Computed values

We ran r²SCAN on CaY4Pd5 (space group P4/mmm) and found that its L* is 78, its CIELAB red-green coordinate a* is 4, its CIELAB b* is 18 and its CIE 1976 a,b chroma is 19.
We ran r²SCAN on the 119Sn Mössbauer effect in RbSnIO6 (space group P6322) and found that its Sn isomer shift relative to CaSnO3 or SnO2 is 0.17 mm/s, its quadrupole splitting (QS) at the Sn site is -0.56 mm/s, its Vzz(Sn) is 6.74 ×10²¹ V/m² and its ηQ(Sn) is 0.00.